| Compound | Space group | Theory | Unit cell volume [Å³] | Number of atoms in the cell |
|---|---|---|---|---|
| YAuTe2 | P-421m | r²SCAN+rVV10 | 226.2 | 8 |